Computed values

At the HSE06+SOC level, conduction-band electrons in Sn₆SiO₈ in P6₃mc, #186 shows a S at carrier concentration 1e+18 cm⁻³ and T = 900 K of -646 μV/K, a S at carrier concentration 1e+19 cm⁻³ and T = 900 K of -448 μV/K, a S at carrier concentration 1e+20 cm⁻³ and T = 900 K of -253 μV/K and a S at carrier concentration 1e+21 cm⁻³ and T = 900 K of -69 μV/K. At the r2SCAN+SOC level, conduction-band electrons in ZnWO₄ (zinc tungstate) in C2/c, #15 shows a S at carrier concentration 1e+18 cm⁻³ and T = 900 K of -800 μV/K, a S at carrier concentration 1e+19 cm⁻³ and T = 900 K of -601 μV/K, a S at carrier concentration 1e+20 cm⁻³ and T = 900 K of -403 μV/K and a S at carrier concentration 1e+21 cm⁻³ and T = 900 K of -206 μV/K. At the r2SCAN+SOC level, conduction-band electrons in SnZrTe in P4/nmm, #129 (remark: The undoped crystal's own electrons and holes change the coefficient by 10 μV/K or more up to 10²¹ per cm³ at 300 K, up to 10²¹ at 600 K and up to 10²¹ at 900 K, and the second set's often at heavier doping and lower temperature too. Those values, of which some even have their sign reversed, hang on the overlap, and on giving electrons and holes the same relaxation time. r2SCAN can close a real gap. HSE06 gives these bands no gap) shows a S at carrier concentration 1e+18 cm⁻³ and T = 900 K of 24 μV/K, a S at carrier concentration 1e+19 cm⁻³ and T = 900 K of 24 μV/K and a S at carrier concentration 1e+20 cm⁻³ and T = 900 K of 20 μV/K. At the HSE06+SOC level, conduction-band electrons in Ca₂AsPO₇ in Cm, #8 shows a S at carrier concentration 1e+18 cm⁻³ and T = 900 K of -560 μV/K, a S at carrier concentration 1e+19 cm⁻³ and T = 900 K of -364 μV/K and a S at carrier concentration 1e+20 cm⁻³ and T = 900 K of -178 μV/K. At the HSE06+SOC level, conduction-band electrons in Sr₃SeS₂ in Immm, #71 shows a S at carrier concentration 1e+18 cm⁻³ and T = 900 K of -633 μV/K, a S at carrier concentration 1e+19 cm⁻³ and T = 900 K of -435 μV/K, a S at carrier concentration 1e+20 cm⁻³ and T = 900 K of -242 μV/K and a S at carrier concentration 1e+21 cm⁻³ and T = 900 K of -85 μV/K. According to r2SCAN+SOC, holes in cubic WCaSr₂O₆ has a S at carrier concentration 1e+18 cm⁻³ and T = 900 K of 852 μV/K, a S at carrier concentration 1e+19 cm⁻³ and T = 900 K of 654 μV/K, a S at carrier concentration 1e+20 cm⁻³ and T = 900 K of 456 μV/K and a S at carrier concentration 1e+21 cm⁻³ and T = 900 K of 257 μV/K. According to HSE06+SOC, holes in MgGeF₆ (magnesium hexafluorogermanate) in R-3, #148 (remark: The holes are so heavy that they may hop rather than move in bands, which the calculation assumes) has a S at carrier concentration 1e+18 cm⁻³ and T = 900 K of 944 μV/K, a S at carrier concentration 1e+19 cm⁻³ and T = 900 K of 746 μV/K, a S at carrier concentration 1e+20 cm⁻³ and T = 900 K of 548 μV/K and a S at carrier concentration 1e+21 cm⁻³ and T = 900 K of 349 μV/K. According to r2SCAN+SOC, conduction-band electrons in In₂CaBa₂O₆ in I4/mmm, #139 has a S at carrier concentration 1e+18 cm⁻³ and T = 900 K of -520 μV/K, a S at carrier concentration 1e+19 cm⁻³ and T = 900 K of -324 μV/K and a S at carrier concentration 1e+20 cm⁻³ and T = 900 K of -147 μV/K. At the HSE06+SOC level, holes in GeO in Pbcm shows a S at carrier concentration 1e+18 cm⁻³ and T = 900 K of 734 μV/K, a S at carrier concentration 1e+19 cm⁻³ and T = 900 K of 535 μV/K, a S at carrier concentration 1e+20 cm⁻³ and T = 900 K of 338 μV/K and a S at carrier concentration 1e+21 cm⁻³ and T = 900 K of 151 μV/K. At the HSE06+SOC level, conduction-band electrons in GaY₃C in Pm-3m, #221 shows a S at carrier concentration 1e+18 cm⁻³ and T = 900 K of -15 μV/K, a S at carrier concentration 1e+19 cm⁻³ and T = 900 K of -17 μV/K, a S at carrier concentration 1e+20 cm⁻³ and T = 900 K of -39 μV/K and a S at carrier concentration 1e+21 cm⁻³ and T = 900 K of -81 μV/K. According to HSE06+SOC, holes in ZnMgSeS in P3m1, #156 has a S at carrier concentration 1e+18 cm⁻³ and T = 900 K of 703 μV/K, a S at carrier concentration 1e+19 cm⁻³ and T = 900 K of 505 μV/K, a S at carrier concentration 1e+20 cm⁻³ and T = 900 K of 313 μV/K and a S at carrier concentration 1e+21 cm⁻³ and T = 900 K of 151 μV/K. According to r2SCAN+SOC, holes in PdMgY₂O₆ in P2₁/c, #14 has a S at carrier concentration 1e+18 cm⁻³ and T = 900 K of 811 μV/K, a S at carrier concentration 1e+19 cm⁻³ and T = 900 K of 612 μV/K, a S at carrier concentration 1e+20 cm⁻³ and T = 900 K of 414 μV/K and a S at carrier concentration 1e+21 cm⁻³ and T = 900 K of 219 μV/K. According to r2SCAN+SOC, conduction-band electrons in Ag₃P₁₁ in Cm, #8 (remark: The undoped crystal's own electrons and holes change the coefficient by 10 μV/K or more up to 10¹⁸ per cm³ at 900 K, and the second set's often at heavier doping and lower temperature too. Those values hang on the gap, and on giving electrons and holes the same relaxation time. r2SCAN usually makes a gap too narrow. HSE06 gives these bands a gap of 1.44 eV) has a S at carrier concentration 1e+18 cm⁻³ and T = 900 K of -546 μV/K, a S at carrier concentration 1e+19 cm⁻³ and T = 900 K of -504 μV/K, a S at carrier concentration 1e+20 cm⁻³ and T = 900 K of -309 μV/K and a S at carrier concentration 1e+21 cm⁻³ and T = 900 K of -126 μV/K. At the r2SCAN+SOC level, conduction-band electrons in BeZnTe₂ in I-42d, #122 shows a S at carrier concentration 1e+18 cm⁻³ and T = 900 K of -666 μV/K, a S at carrier concentration 1e+19 cm⁻³ and T = 900 K of -469 μV/K, a S at carrier concentration 1e+20 cm⁻³ and T = 900 K of -284 μV/K and a S at carrier concentration 1e+21 cm⁻³ and T = 900 K of -146 μV/K. According to r2SCAN+SOC, holes in CaGe4O9 in C2 (remark: The holes are so heavy that they may hop rather than move in bands, which the calculation assumes) has a S at carrier concentration 1e+18 cm⁻³ and T = 900 K of 886 μV/K, a S at carrier concentration 1e+19 cm⁻³ and T = 900 K of 688 μV/K, a S at carrier concentration 1e+20 cm⁻³ and T = 900 K of 490 μV/K and a S at carrier concentration 1e+21 cm⁻³ and T = 900 K of 291 μV/K. At the r2SCAN+SOC level, holes in TlCdCl₃ (thallium cadmium chloride) in Pnma, #62 shows a S at carrier concentration 1e+18 cm⁻³ and T = 900 K of 691 μV/K, a S at carrier concentration 1e+19 cm⁻³ and T = 900 K of 493 μV/K, a S at carrier concentration 1e+20 cm⁻³ and T = 900 K of 295 μV/K and a S at carrier concentration 1e+21 cm⁻³ and T = 900 K of 102 μV/K.